First-principles data

| compound | space group | observed | theory | result |
|---|---|---|---|---|
| ScAsSe3 | P21/m | - | r²SCAN50 | computed Eg (direct) 2.930 eV |
| NbSnPt2Se8 | P2/m | - | optB88-vdW | mean density of states in a window of roughly ±0.4 eV centred on EF 0.330 states/eV per atom |
| AgCd₂GaSe₄ | I4̄2m, no. 121 | - | r²SCAN+rVV10 with HSE06 band edges | p-type limit of EF − EV 0.45 eV; depth of the n-type pinning level below EC 0.13 eV |
| Sc₂CoSi₂ | Pbam, no. 55 | - | r2SCAN meta-GGA | net spin moment 0.00 μ_B/atom |
| Zr₆InSi | P6̄m2, no. 187 | - | PET-OMAD-S (machine-learned potential) | c44 47.38 GPa; Poisson's ratio (Hill) 0.365; vL (polycrystal) 4.654 km/s; shear sound speed (polycrystalline) 2.146 km/s; Debye temperature derived from elastic moduli 263.2 K |
| hexagonal Gd2O2S | P-3m1 | refractive index 2.2 | r²SCAN shifted to the HSE06 gap | static refractive index n(0) 2.19; ion-clamped dielectric constant 4.78; index of refraction n for 589 nm light 2.24; optical anisotropy Δn in the long-wavelength limit 0.007; birefringence (λ = 589 nm) 0.007; νd 29 |
| C₁₆H₁₉ClFN | P1̄, no. 2 | - | r²SCAN+rVV10 | average QTAIM charge of C 0.05 e; average QTAIM charge of H 0.09 e; average QTAIM charge of N -1.06 e; average QTAIM charge of Cl -0.77 e; average QTAIM charge of F -0.68 e |
| Sc2Co3Ir | R-3m | - | r2SCAN meta-GGA | CIELAB lightness L* 81; colour parameter a* 0.00; b* 0.00; CIE 1976 a,b chroma 1 |